Compound; Symmetry; Case; Functional; Remark; Surface energy per unit area [J m⁻²]
ZrMoN₂; Pnma; (101) surface; r2SCAN meta-GGA; -; 2.0
hafnium(IV) oxide; Pbcn; (111) surface; r2SCAN meta-GGA; -; 1.5
AgNb2Se4; Cmce; (001) surface; r2SCAN meta-GGA; -; 0.4
LiCrS2; P63mc; (10-13) surface; r2SCAN meta-GGA; may be polar; 0.9
GaSbTe; Pnma; (100) surface; r²SCAN+rVV10; -; 0.5
NbPtAl; F-43m; (100) surface; r2SCAN meta-GGA; may be polar; 2.5
Ta5Si3N; P63/mcm; (11-21) surface; GGA-PBEsol; -; 2.5
ordered NiGe₀.₇₅Si₀.₂₅; P2₁/m; (016) surface, non-spin-polarized; r2SCAN meta-GGA; -; 1.5
Ni₅AlP; P4/mmm; (101) surface, non-spin-polarized; r2SCAN meta-GGA; -; 2.3
Sr₂PtIn₆; P-3m1; (10-10) surface, slab thickness = 22.8 Å; GGA-PBEsol; -; 0.6
MgCuAs; P4/nmm; (100) surface, ending in MgCuAs over MgCuAs; r2SCAN meta-GGA; -; 0.9
WP2; Cmc21; (100) surface, 6.3 Å film; GAM; doubtful: it includes the strain energy of another functional's geometry; 2.2
ordered Ni₂Ge₀.₅Si₀.₅; Pmn2₁; (100) surface, slab thickness = 7.5 Å; DFT-LDA; doubtful: it includes the strain energy of another functional's geometry; 2.3
MgAlNbWN₄; P3m1; (11-20) surface; r2SCAN meta-GGA; -; 2.9
La₂RhGa; P2₁/m; (010) surface, slab thickness = 7.8 Å; r2SCAN meta-GGA; -; 0.9
Ni9GaB8; Cmcm; (113) surface, no spin; r2SCAN meta-GGA; -; 2.0
CaLa₂Th(BO₃)₄; P-1; (110) surface; r2SCAN meta-GGA; -; 0.9
Sc5Co; C2/m; (201) surface; r2SCAN meta-GGA; -; 1.2
C14 Laves phase Mg₂Cu₃Si; -; (11-23) surface; r2SCAN meta-GGA; -; 1.4
TiNb₂; I4/mmm; (001) surface, slab thickness = 9.6 Å; r2SCAN meta-GGA; -; 2.5
Ti2Mn2FeAl; Cmcm; (130) surface; r2SCAN meta-GGA; -; 2.0
BaPdCuGa₂; P4/nmm; (110) surface, slab thickness = 10.9 Å; DFT-LDA; doubtful: it includes the strain energy of another functional's geometry; 1.0
SrLaAlTiO₆; Pmmm; (101) surface; r2SCAN meta-GGA; -; 1.6
Y₂MgSe₄ spinel; -; (110) surface, terminated by a half layer of YSe₂ over YMgSe₂; r²SCAN+rVV10; -; 1.0